Computed values

r2SCAN+rVV10 run on CsHgAsS3 in P21/c finished: F_vib including zero-point energy at 50 K = 27 meV per atom, F_vib including zero-point energy at 100 K = 20 meV per atom, F_vib including zero-point energy at 200 K = -7 meV per atom, F_vib including zero-point energy at 298 K = -44 meV per atom, F_vib including zero-point energy at 600 K = -202 meV per atom, F_vib including zero-point energy at 1000 K = -470 meV per atom